DFT results

Task: estimate the DFT (r2SCAN) result for monoclinic NiCoZr4Ge2Si2 in Cm.
Answer: cell volume V 326.7 Å³ and number of formula units Z 2

Task: estimate the DFT-PBEsol result for tetragonal ordered Hf0.5Zr0.5C in I4_1/amd.
Answer: cell volume V 199.5 Å³ and number of atoms in the cell 16

Task: estimate the r2SCAN+U result for orthorhombic MoSmO3 in Cmcm.
Answer: cell volume V (20 atoms) 249.6 Å³

Task: estimate the optB88-vdW result for hexagonal AlPdLa in P-6m2.
Answer: cell volume V (Z = 1) 70.73 Å³

Task: estimate the DFT (r2SCAN) result for Ni4Ga3Al in P4/mmm.
Answer: cell volume V 94.96 Å³ and number of formula units Z 1

Task: estimate the DFT (r2SCAN) result for Li2MgSnSe4 in I-4.
Answer: cell volume V (16 atoms) 412.1 Å³ and volume per atom 25.76 Å³

Task: estimate the r2SCAN+rVV10 result for triclinic ordered InTe0.5Se2.5 in P1.
Answer: cell volume V 1368 Å³, number of atoms in the cell 48 and volume per atom 28.51 Å³

Task: estimate the DFT-PBEsol result for ZrIrAl2 in Cmcm.
Answer: cell volume V 268.6 Å³ and number of atoms in the cell 16

Q: What does vdW-DF give for orthorhombic Ti3HfCN in Amm2?
A: The cell volume V is 168.2 Å³, the number of atoms in the cell is 12 and the volume per atom is 14.02 Å³.

Task: estimate the DFT (LDA) result for 2H-silver.
Answer: cell volume V 32.65 Å³ and number of atoms in the cell 2

Task: estimate the DFT (r2SCAN) result for triclinic MoVLiO6 in P-1.
Answer: cell volume V 209.2 Å³ and number of formula units Z 2

Task: estimate the MACE-MPA-0 (machine-learned potential) result for monoclinic Pb4O2SeTe in P2/m.
Answer: cell volume V (Z = 1) 196.8 Å³